GGA-PBEsol gives Ti4CN3 (space group R-3m, no. 166) a cell volume V (hexagonal axes, 24 atoms) of 226.9 Å³.
vdW-DF-cx predicts that β-thorium disilicide has a unit cell volume of 60.39 Å³ and a number of atoms in the cell of 3.
HSE06 predicts that Ca2HfPbO6 (space group P21/c, no. 14) has a volume of the conventional unit cell (20 atoms) of 261.8 Å³ and a volume per atom of 13.09 Å³.
HSE06 gives CuRuO4 (space group Pnc2, no. 30) a unit-cell volume of 118.8 Å³ and a number of formula units Z of 2.
r²SCAN gives MnFe6NiN2 (space group Fm-3m) a cell volume V of 436.8 Å³ and a number of atoms in the cell of 40.
GGA-PBE gives Rb2LiBiCl6 (space group P4/mmm) a unit cell volume of 323.2 Å³ and a number of formula units Z of 1.
r²SCAN predicts that Ga4AlB3P8 (space group Pmm2, no. 25) has a unit-cell volume of 269.4 Å³ and a number of atoms in the cell of 16.
r²SCAN predicts that Ba3Ru2O9 (space group R-3m, no. 166) has a unit-cell volume (hexagonal axes) of 578.3 Å³ and a number of formula units Z of 3.
HSE06+D3 gives zinc tin antimonide (ZnSnSb2) (space group I-42d, no. 122) a unit-cell volume of 481.8 Å³ and a number of formula units Z of 4.
r²SCAN predicts that Pa3Os2RhP3 (space group I41md, no. 109) has a cell volume V (Z = 4) of 668.2 Å³.
r²SCAN predicts that Ni3Sb (space group Pmmn) has a unit cell volume of 100.2 Å³ and a number of formula units Z of 2.
r²SCAN predicts that Li4Ir3Al5 (space group Imm2, no. 44) has a cell volume V (24 atoms) of 323.3 Å³.
PET-OMat-S (machine-learned potential) gives W2MoSnC4 (space group P3m1, no. 156) a unit cell volume (8 atoms) of 108.7 Å³.
MACE-MPA-0 (machine-learned potential) predicts that Mg5Zn (space group Pmma, no. 51) has a unit cell volume of 256.6 Å³, a number of formula units Z of 2 and a volume per atom of 21.39 Å³.
LDA predicts that Ga2SbBr (space group P-6m2, no. 187) has a conventional cell volume (8 atoms) of 223.7 Å³.
GGA-PBEsol predicts that Au4In2SnBi3Sb2 (space group I-42m, no. 121) has a unit cell volume (24 atoms) of 623.2 Å³.